Simulation summary

MgHgSe2 in Pmn21; perturbation theory (r2SCAN); high-frequency dielectric constant ε$_∞$ used in the AMSET calculation: 6.7
SrZnOSe in P63mc; perturbation theory (r2SCAN); high-frequency dielectric constant ε$_∞$ used in the AMSET calculation: 4.8
SiAsTe$_3$ in R-3, temperature: 600, bands: hse06, carriers: holes, doping: 19; perturbation theory (r2SCAN); high-frequency dielectric constant ε$_∞$ used in the AMSET calculation: 18.1
Ge$_2$SeS in P-1; perturbation theory (r2SCAN); high-frequency dielectric constant ε$_∞$ used in the AMSET calculation: 11.7